Compound; Space group; System; Method; Electronic heat capacity coefficient γ [mJ/(mol K²)]
B2 RhGa; -; -; PBEsol+DMFT; 1.594
Ba2VS4; I4/mmm; -; PBEsol+DMFT; 24.885
NiPt3Se4; Fmmm; -; PBEsol+DMFT; 19.128
CaRuAs; P4/nmm; on the lattice of BaRuAs; PBEsol+DMFT; 6.399
W4MoAl; P4/mmm; -; PBEsol+DMFT; 18.420
TaMo2VSi4; Pmm2; -; PBEsol+DMFT; 12.384
YRh2B2C; I4/mmm; at 20 GPa; PBEsol+DMFT; 4.284
Ti2FeIr2PdAl2; P-4m2; -; PBEsol+DMFT; 15.832
Co6Rh; C2/m; -; PBEsol+DMFT; 102.55
HfMoS3Te; P3m1; 3 GPa; PBEsol+DMFT; 8.118
Ti3AlC; Pm-3m; -; PBEsol+DMFT; 7.580
LaTi2Ir3; P4/mmm; -; PBEsol+DMFT; 3.972